Formula & Space group & Functional & Result \\
\hline
AuZr$_{2}$Hf & P4/mmm & WC & conventional cell volume (4 atoms) 82.60 Å³; volume per atom 20.65 Å³ \\
MnCo$_{2}$Fe$_{3}$ & P$\bar{3}$m1 & GGA-PBE & conventional cell volume 68.90 Å³; number of atoms in the cell 6 \\
Rb₅LiC₃₆F₆ & Pm & r2SCAN+rVV10 & conventional cell volume (Z = 1) 574.6 Å³ \\
Ni6Rh5Cu & Cmmm & r2SCAN meta-GGA & conventional cell volume (24 atoms) 293.3 Å³; volume per atom 12.22 Å³ \\
Pd$_{2}$Ge$_{3}$Si & Aem2 & r2SCAN meta-GGA & conventional cell volume (24 atoms) 406.7 Å³ \\
PdPtGeSi & P2$_{1}$/m & SevenNet-0 (machine-learned potential) & conventional cell volume (Z = 2) 128.3 Å³ \\
WTiNa$_{2}$N$_{4}$ & I$\bar{4}$ & HSE06 hybrid DFT & conventional cell volume 236.2 Å³; number of atoms in the cell 16; volume per atom 14.76 Å³ \\
BiPd$_{2}$Tb$_{5}$ & I4/mcm & r2SCAN meta-GGA & conventional cell volume (Z = 4) 838.7 Å³ \\
Ge2SSe & R-3m & GGA-PBEsol & conventional cell volume (hexagonal axes) 243.0 Å³; number of atoms in the cell 12 \\
RbYMnTe3 & Cmcm & r2SCAN+rVV10 & conventional cell volume 822.2 Å³; number of formula units Z 4 \\
BeCu$_{2}$S$_{2}$ & Ibam & HSE06 hybrid DFT & conventional cell volume 297.4 Å³; number of atoms in the cell 20; volume per atom 14.87 Å³ \\
NbAuAl2 & P4/mmm & MS0 & conventional cell volume (Z = 1) 64.41 Å³; volume per atom 16.10 Å³ \\